## NH4Sn(HPO4)F [Pnma]
r2SCAN+rVV10 shifted to the HSE06 gap results
index of refraction along a at a wavelength of 589 nm: 1.89
real part of the refractive index for E ∥ b at 589 nm: 1.78
refractive index along the c axis at 589 nm: 1.71

## Li2RaMnV2O8 [P-3]
r2SCAN+U shifted to the HSE06 gap results
RI at 589 nm (polarization ⊥ c): 2.08
refractive index along the c axis at 589 nm: 2.07

## C7H8N2O [P21]
r2SCAN+rVV10 shifted to the HSE06 gap results
real part of the refractive index for E ∥ b at 589 nm: 1.74
refractive index at 589 nm in a direction 17° from the a axis: 1.76
refractive index at 589 nm at 23° to the c axis: 1.89

## Li4NiGeO6 [C2]
r2SCAN+U shifted to the HSE06 gap results
n(589 nm, E ⊥ ab): 2.20
real part of the refractive index for E ∥ b at 589 nm: 2.42
index of refraction along a at a wavelength of 589 nm: 2.42

## NaBa2AcTe4 [P2/m]
r2SCAN+rVV10 shifted to the HSE06 gap results
refractive index at 589 nm in a direction 43° from the a axis: 2.63
real part of the refractive index for E ∥ b at 589 nm: 2.66
refractive index at 589 nm at 24° to the c axis: 2.72

## C8H10N4O2 [P-1]
r2SCAN+rVV10 shifted to the HSE06 gap results
principal refractive index at 589 nm (24° from b): 1.53
refractive index at 589 nm in a direction 27° from the a axis: 1.92
refractive index at 589 nm at 45° to the c axis: 3.32

## Li2SnBr6 [R-3]
r2SCAN+rVV10 shifted to the HSE06 gap results
RI at 589 nm (polarization ⊥ c): 2.06
refractive index along the c axis at 589 nm: 2.04

## Sb(HF2)F4 [C2/m]
r2SCAN+rVV10 shifted to the HSE06 gap results
index of refraction at 589 nm approximately perpendicular to the bc-plane: 1.42
real part of the refractive index for E ∥ b at 589 nm: 1.44
refractive index at 589 nm at 6° to the c axis: 1.47